r²SCAN predicts that Na6Mg(SO4)4 in P21/c has a Na a-axis RMS displacement at 298 K of 0.140 angstrom, an rms vibrational amplitude of Na in the b direction at 298 K of 0.124 angstrom, an rms thermal displacement of Na atoms parallel to c at 298 K of 0.145 angstrom, a Mg a-axis RMS displacement at 298 K of 0.098 angstrom, an rms vibrational amplitude of Mg in the b direction at 298 K of 0.086 angstrom and an rms thermal displacement of Mg atoms parallel to c at 298 K of 0.092 angstrom. r²SCAN predicts that LaNiRh2Ga4 in R-3m has a bulk resistivity times mean free path along the axis where the product is largest of 28.7 ×10⁻¹⁶ Ω m².